Computed values

Mn2B (I4/mcm) by DFT-r2SCAN -> conventional cell volume (Z = 4) 102.7 Å³
In2V2O7 (Fd-3m) by DFT-r2SCAN -> unit cell volume (Z = 8) 952.2 Å³
Al₄Se₃S₂ (C2/m) by MACE-MPA-0 (machine-learned potential) -> unit cell volume (Z = 2) 357.8 Å³, volume per atom 19.88 Å³
Cs2LiNF6 (Fm-3m) by DFT-PBEsol -> cell volume 590.3 Å³, number of atoms in the cell 40